r²SCAN+U gives KGe2V3O9 in P63/mmc a heat capacity at constant volume (50 K) of 42 J/(mol K), a heat capacity at constant volume (100 K) of 110 J/(mol K), a heat capacity at constant volume (200 K) of 216 J/(mol K), a heat capacity at constant volume (298 K) of 276 J/(mol K), a heat capacity at constant volume (600 K) of 342 J/(mol K) and a heat capacity at constant volume (1000 K) of 362 J/(mol K).

r²SCAN predicts that Y<sub>2</sub>AgIn<sub>2</sub> in P4/mbm, no. 127 has a hull distance of 71 meV per atom, an atomization energy per atom of 3.67 eV atom⁻¹, a DOS(E<sub>F</sub>) of 0.65 per eV per atom, a bare linear specific-heat coefficient γ<sub>b</sub> of 7.60 mJ/(mol K²) and a D<sub>calc</sub> of 6.70 g/cm3.